Computed values

Task: estimate the r2SCAN+D3(BJ) result for InPS₃ in C2/m.
Answer: ⟨d⟩ from the P site to its 5 NNs 2.455 angstrom